Task: estimate the DFT (r2SCAN) result for Ni<sub>3</sub>Al<sub>3</sub>Si (space group R-3m).
Answer: calculated E<sub>gap</sub> 0.0 eV

Q: What does r2SCAN shifted to the HSE06 gap give for calcium pyroniobate (space group P-1)?
A: The absorption threshold for vertical transitions at α = 1 μm⁻¹ is 5.80 eV, the calculated E<sub>onset</sub> − E<sub>g</sub> is 0.07 eV, the absorption threshold for vertical transitions at α = 10 μm⁻¹ is 6.15 eV, the direct optical absorption coefficient α at λ = 589 nm is 0.00 per μm and the ideal solar cell efficiency for a 0.5 μm thick absorber with direct absorption only is 0.0 %.